At the HSEsol+SOC level, V substituting for Ti (site 3 of 3) in Ti3CrAl2C2 (P3m1) (1 in 12) shows a DOS near EF (about ±0.4 eV) of 0.341 states/eV per atom.
According to r2SCAN+SOC, neutral Cu on the Si site in CuBa2GeSi2 (Fmmm, No. 69) (24-atom host supercell) has a DOS near EF (about ±0.4 eV) of 0.428 states/eV per atom.
According to DFT (r2SCAN), vanadium incorporated on the Nb sublattice (site 1 of 2) in hafnium niobium titanium carbide (Hf4Nb2TiC7) (Imm2, No. 44) (site fraction 1/4) has a DOS near EF (about ±0.4 eV) of 0.252 states/eV per atom.
At the DFT-LDA level, MnPtCuAl (F-43m) (spins up-up-down-down) shows a DOS near EF (about ±0.4 eV) of 0.578 states/eV per atom and a maximum local spin moment of 3.227 μ_B.